First-principles data

At the r2SCAN+rVV10 level, amorphous Si79Mg13Al8 oxide (remark: a learned potential made the glass) shows a harmonic vibrational heat capacity per unit mass at 100 K of 0.264 kJ/(kg K), a harmonic vibrational heat capacity per unit mass at 150 K of 0.422 kJ/(kg K), a harmonic vibrational heat capacity per unit mass at 200 K of 0.554 kJ/(kg K), a harmonic vibrational heat capacity per unit mass at 250 K of 0.664 kJ/(kg K), a harmonic vibrational heat capacity per unit mass at 300 K of 0.755 kJ/(kg K) and a harmonic vibrational heat capacity per unit mass at 400 K of 0.893 kJ/(kg K).